RbCrP2O5S2 (C2) | r²SCAN shifted to the HSE06 gap | onset of direct absorption at 1 per μm 3.96 eV | calculated onset above band gap 0.04 eV | onset of direct absorption at 10 per μm 4.85 eV | direct absorption at 589 nm 0.00 per μm | efficiency of an ideal solar cell 0.5 μm thick by direct absorption 0.0 %
K3 N6 Np1 Pa2 (C2/m, monoclinic) | r2SCAN | volume 18 Å³ per atom
Ge2 In3 Ir1 Y3 (P-62m, hexagonal) | r2SCAN | energy of formation -0.8 eV per atom
ZnPt3O6 (Cmmm), N on O's site, site 8p at 0.21 0.37 0, in equilibrium with the phases into which the crystal would decompose | r²SCAN with HSE06 band edges (remark: further charges may be stable) | formation energy with Fermi level at valence band top (charge 0) 2.38 eV | formation energy with Fermi level at valence band top (charge -1) 2.60 eV
Ga4 Hf1 V2 (I4/mmm, tetragonal), (101) surface plane, terminated by 2 Ga over V | r2SCAN | surface energy 1.5 J/m²
InP (I4/m) | PBEsol | lowest optical phonon at the zone centre (negative if imaginary) 40.99 cm⁻¹
Ba2CaTe3 (P-3m1), Eu on Ca's site | r²SCAN+rVV10 with HSE06 band edges | transition level above valence band (+1/0) 0.56 eV | transition level below conduction band (+1/0) 1.62 eV
L12 TiPd3, Ta dopant on a Ti site, substituted fraction x = 1/8 | TM (remark: doubtful: it includes the strain energy of another functional's geometry) | substitution energy 1.1 eV
Tl (0001)/MoC (10−11) interface | r²SCAN+rVV10 | work of separation 1.73 J/m² | work of adhesion (at most twice the metal's surface energy) 0.938 J/m² | contact angle 0 degrees | spacing 2.56 Å
F6 Mo1 Sr1 (P312, trigonal) | r²SCAN+U | density 3.66 g/cm³
Mn1 Nb8 (I4/mmm, tetragonal), (110) surface plane | r2SCAN | surface energy 2.1 J/m²
Eu1 Sn1 (Cmcm, orthorhombic) | r2SCAN | absorption of a small sphere in water (400 to 700 nm) 11 μm²/μm³ | absorption of a small sphere in water (700 to 1350 nm) 6.3 μm²/μm³